[AMSET without the carriers' screening of phonons (r2SCAN's bands fitted to HSE06's, with spin-orbit coupling)] ordered GeTe0.75Se0.25 in R3m, No. 160, temperature: 900, bands: hse06, carriers: electrons, doping: 19: intrinsic electron–polar-phonon scattering rate at 900 K = 52.0 per ps, Seebeck coefficient calculated with AMSET at 900 K and an electron concentration of 10¹⁹ cm⁻³ = -353 μV/K